When SrIn4Ga3 (P4/mmm) is calculated with DFT (r2SCAN), the absorption of a small sphere in water (400 to 700 nm) is 9.4 μm²/μm³ and the absorption of a small sphere in water (700 to 1350 nm) is 3.8 μm²/μm³.
We ran DFT (r2SCAN) on the scandium tin silicide Sc₆Sn₂Si (P-62m, no. 189) and found that its states at the Fermi level per eV per atom of its element (Sc 3d) is 0.56, its states at the Fermi level per eV per atom of its element (Sn 5s) is 0.002, its states at the Fermi level per eV per atom of its element (Sn 5p) is 0.14 and its states at the Fermi level per eV per atom of its element (Si 3p) is 0.058.